DFT results

crystal, symmetry, functional, result
tetragonal ZrTiN2, "P4/mmm, No. 123", RPBE, unit cell volume (4 atoms) 44.93 Å³; volume per atom 11.23 Å³
rhombohedral P2Te3, "R-3m, No. 166", r2SCAN+D4, "cell volume (hexagonal axes, Z = 3) 391.6 Å³"
Fe5Al4Si, P4/mmm, PBEsol, cell volume (10 atoms) 112.1 Å³; volume per atom 11.21 Å³
RbAs4F13, I-4, r2SCAN, conventional cell volume 580.0 Å³; number of formula units Z 2
trigonal MgZn7S6Se2, "P3m1, No. 156", r2SCAN, unit-cell volume 331.6 Å³; number of formula units Z 1; volume per atom 20.72 Å³
trigonal AgGaS2, "P3m1, No. 156", r2SCAN+D3(BJ), volume of the conventional unit cell (Z = 1) 73.95 Å³
Rb2ZnSi2O6, C2221, r2SCAN, unit cell volume (44 atoms) 664.0 Å³
monoclinic MgHg3S4, "C2/m, No. 12", LDA, cell volume V 321.9 Å³; number of formula units Z 2
orthorhombic TmCoSi, "Pnma, No. 62", r2SCAN, cell volume (Z = 4) 192.2 Å³
rhombohedral CoPtO2, "R-3m, No. 166", PBEsol, "volume of the conventional unit cell (hexagonal axes, Z = 3) 129.0 Å³; volume per atom 10.75 Å³"
hexagonal Tc3N, "P-6m2, No. 187", r2SCAN, volume of the unit cell 47.64 Å³; number of formula units Z 1
CSi5, P2/m, PET-OMAD-S (machine-learned potential), volume of the unit cell (12 atoms) 195.9 Å³
Ni2Co3Pd2, C2/m, EAM (force field), unit cell volume 172.3 Å³; number of formula units Z 2
AgHgVO4, C2, r2SCAN, cell volume V (Z = 4) 397.3 Å³; volume per atom 14.19 Å³
Mg2Pt3Ga, R-3m, r2SCAN, cell volume (hexagonal axes) 298.6 Å³; number of atoms in the cell 18
hexagonal Sr5Al5Sb, "P-6m2, No. 187", r2SCAN, volume of the unit cell 316.7 Å³; number of formula units Z 1; volume per atom 28.79 Å³